* trigonal Lu-Hf-Ti-Ru compound LuHfTiRu3 (P3m1): DFT-r2SCAN magnetic moment per formula unit 0.00 μB
* orthorhombic Zn2Ge3O8 (Cmc21): DFT-r2SCAN magnetic moment 0.00 μB/formula unit